Computed values

## NaAu₃O₄ (C2/m)
DFT-HSE06 results
calculated bandgap energy: 0.98 eV

## BaPd5 (P6/mmm), Ag substituting for Pd (6-fold site), 1 in 30
r2SCAN+SOC results
density of electronic states g(E) within roughly 0.4 eV on either side of the Fermi level: 0.812 states/eV per atom

## RbAgSe₃ (C2/c)
r2SCAN+rVV10 results
mean Bader atomic volume of rubidium: 28.3 Å3
mean Bader atomic volume of silver: 24.3 Å3
mean Bader atomic volume of selenium: 31.1 Å3

## NaMnZr₂F₁₁ (C2/m)
r2SCAN+U results
electron band mass: 6.30 m_0